First-principles data

| compound | symmetry | theory | result |
|---|---|---|---|
| BiO4Sc | No. 65 | r2SCAN | dNN(Bi–O) 2.06 Å; dNN(Sc–O) 2.10 Å |
| Np3Pb2S8 | No. 12 | r2SCAN+rVV10 | unsigned on-site spin magnetic moment (Np, w/ SOC) 2.74 μB |
| Rb2UF6 (rubidium hexafluorouranate(IV)) | No. 63 | r2SCAN+U | rubidium electric field gradient (Vzz) -0.96 ×10²¹ V/m²; EFG asymmetry parameter η at the Rb site 0.22; magnitude of CQ(Rb) 3.10 MHz; max. NQR freq. (Rb) 1.56 MHz |
| Cs2Te4Zn3 | No. 72 | r2SCAN+rVV10 | Cs 5p electron count per atom (filled states) 6.0; occupied Cs 5p band center relative to the valence band maximum -8.53 eV; Zn 3d electron count per atom (filled states) 10; occupied Zn 3d band center relative to the valence band maximum -6.56 eV; Te 5s electron count per atom (filled states) 1.9; occupied Te 5s band center relative to the valence band maximum -10.48 eV |